Computed values

Q: What does PET-OMat-S (machine-learned potential) give for Ta₃MnNa₂O₈ [R3m]?
A: The cell volume (hexagonal axes) is 546.0 Å³ and the number of formula units Z is 3.

Q: What does DFT (PBE) give for GaInSbAs [P3m1]?
A: The cell volume (4 atoms) is 120.2 Å³.

Task: estimate the r²SCAN+rVV10 result for Be₄TeSe₃ [P3m1].
Answer: cell volume 147.2 Å³ and number of formula units Z 1

Q: What does DFT-LDA give for MoReO₆ [P4/mmm]?
A: The cell volume is 104.8 Å³ and the number of atoms in the cell is 8.

Q: What does r²SCAN+rVV10 give for TaFeKN₃ [Cc]?
A: The cell volume (Z = 4) is 359.0 Å³.

Q: What does r2SCAN meta-GGA give for Bi₂Sn₃Au₃Sb [P1]?
A: The cell volume is 238.7 Å³ and the number of formula units Z is 1.

Q: What does DFT (PBEsol) give for hcp Zn?
A: The cell volume (2 atoms) is 28.34 Å³.

Q: What does DFT (PBE) give for PbCsBr₃ [I4/mcm]?
A: The cell volume (20 atoms) is 839.7 Å³.